Computed values

According to PBEsol, B2 AgSc (Pm-3m) has a unit-cell volume (2 atoms) of 38.65 Å³.
At the r2SCAN level, GeSi3O8 (C2) shows a unit-cell volume of 344.8 Å³ and a number of formula units Z of 2.
At the rMS-RPBEl level, CrPd2Ni3P3 (Amm2) shows a unit-cell volume (18 atoms) of 217.0 Å³.
At the HSE06 level, Mn(PF6)I (Imma) shows a unit-cell volume of 706.3 Å³ and a number of formula units Z of 4.
According to optB86b-vdW, TlGaTe2 (I4/mcm) has a unit-cell volume of 490.4 Å³ and a number of formula units Z of 4.
According to r2SCAN, CsNa(ClO3)2 (C2/c) has a unit-cell volume of 760.8 Å³ and a number of formula units Z of 4.
At the PBEsol level, Pd2InHf (P4/mmm) shows a unit-cell volume (Z = 1) of 70.93 Å³ and a volume per atom of 17.73 Å³.
At the rev-vdW-DF2 level, HfIrCu (Cmcm) shows a unit-cell volume (Z = 4) of 193.1 Å³.
According to r2SCAN, KCaAs (P4/nmm) has a unit-cell volume of 200.5 Å³ and a number of formula units Z of 2.
At the r2SCAN level, BaZnAsH (P3m1) shows a unit-cell volume (Z = 1) of 82.56 Å³.
At the r2SCAN level, Sr5Hf2N6 (C2/m) shows a unit-cell volume of 514.5 Å³ and a number of formula units Z of 2.
At the PET-MAD-S 1.6 (machine-learned potential) level, BaCdAsF (P4/nmm) shows a unit-cell volume (8 atoms) of 187.6 Å³.
According to r2SCAN, Li3CuSe2 (Ibam) has a unit-cell volume of 445.4 Å³ and a number of formula units Z of 4.
According to r2SCAN, B4AlSb3As2 (Imm2) has a unit-cell volume of 361.7 Å³, a number of atoms in the cell of 20 and a volume per atom of 18.09 Å³.
According to PET-MAD-S 1.6 (machine-learned potential), Mg3CdSSeTe2 (Cm) has a unit-cell volume of 468.4 Å³ and a number of formula units Z of 2.
At the PET-OMat-S (machine-learned potential) level, L21 Co2FeGa shows a unit-cell volume of 187.2 Å³ and a number of atoms in the cell of 16.
According to r2SCAN, Ca3SiO (Imma) has a unit-cell volume (20 atoms) of 417.7 Å³ and a volume per atom of 20.89 Å³.
According to r2SCAN, Rb2PtH6 (Fm-3m) has a unit-cell volume of 615.2 Å³ and a number of atoms in the cell of 36.
At the rMS-RPBEl level, Ta4NiAl (I422) shows a unit-cell volume of 194.2 Å³ and a number of formula units Z of 2.
According to r2SCAN, CsTcH8 (Cc) has a unit-cell volume (40 atoms) of 457.6 Å³.
At the r2SCAN+rVV10 level, CsPuSeF2 (Cmcm) shows a unit-cell volume of 506.4 Å³ and a number of atoms in the cell of 20.
According to r2SCAN, Zn5InGaO8 (P2/m) has a unit-cell volume of 353.4 Å³ and a number of formula units Z of 2.
According to PBE, CsCl-type LiAu (Pm-3m) has a unit-cell volume (2 atoms) of 30.55 Å³.
According to MS0, half-Heusler TiPtGe (F-43m) has a unit-cell volume of 208.2 Å³, a number of atoms in the cell of 12 and a volume per atom of 17.35 Å³.